Within DFT (r2SCAN), SrHfWO6 (space group P-31c) is found to have a quadrupole coupling size (O) of 0.819 MHz and a highest NQR line (O) of 0.217 MHz.
Ba3Gd(BO3)3 (space group R-3, #148) was studied in DFT (r2SCAN), where its quadrupole coupling size (B) equals 2.59 MHz and its highest NQR line (B) equals 1.30 MHz.
Cs3Rb2NaCl6 (space group C2/m) was studied in r2SCAN+rVV10, where its quadrupole coupling size (Na) equals 0.428 MHz and its highest NQR line (Na) equals 0.223 MHz.
MgTi2O5 (magnesium dititanate) (space group Cmcm, #63) was studied in DFT (r2SCAN), where its quadrupole coupling size (Ti) equals 11.3 MHz and its highest NQR line (Ti) equals 2.29 MHz.